Simulation summary

| Formula | Symmetry | Theory | Result |
|---|---|---|---|
| TaOsAs | F-43m | DFT (PBE) | crystallographic density D_x 13.55 g/cm^3; energy relative to the most stable decomposition products 122 meV atom⁻¹; cohesion energy 6.75 eV per atom; DOS(E_F) 0.05 per eV per atom |
| AgHg2PBr2 | I-42d | r2SCAN+D4 | crystallographic density D_x 6.81 g/cm^3; energy relative to the most stable decomposition products 21 meV atom⁻¹ |
| Eu2AlTaO6 | R-3 | DFT (PBE) | crystallographic density D_x 8.41 g/cm^3; energy relative to the most stable decomposition products -17 meV atom⁻¹; cohesion energy 6.43 eV per atom |
| NiCoMn2Se4 | I-4 | r2SCAN meta-GGA | crystallographic density D_x 5.01 g/cm^3; cohesion energy 3.81 eV per atom; DOS(E_F) 0.334 per eV per atom |